{"compound": "monoclinic Co3Fe2", "space_group": "C2/m, No. 12", "method": "r2SCAN meta-GGA", "net magnetization [T]": 2.33, "DOS spin polarization at E_F [%]": -54}
{"compound": "monoclinic Pt4Sc7Y3", "space_group": "C2/m, No. 12", "method": "r2SCAN meta-GGA", "net magnetization [T]": 0.12, "DOS spin polarization at E_F [%]": 12}
{"compound": "monoclinic Os2TlLiO8", "space_group": "C2/m, No. 12", "method": "r2SCAN meta-GGA", "net magnetization [T]": 0.12, "DOS spin polarization at E_F [%]": 100}
{"compound": "tetragonal IrCoFe", "space_group": "I4mm, No. 107", "method": "r2SCAN meta-GGA", "net magnetization [T]": 1.81, "DOS spin polarization at E_F [%]": -40}
{"compound": "Ce3Al", "space_group": "Pm-3m", "method": "r2SCAN meta-GGA", "net magnetization [T]": 0.42, "DOS spin polarization at E_F [%]": 55}
{"compound": "Sc3CoGe2", "space_group": "Pnma", "method": "r2SCAN meta-GGA", "net magnetization [T]": 0.023, "DOS spin polarization at E_F [%]": -17}
{"compound": "Ag2MgMn2O6", "space_group": "R-3", "method": "r2SCAN+U", "net magnetization [T]": 0.55}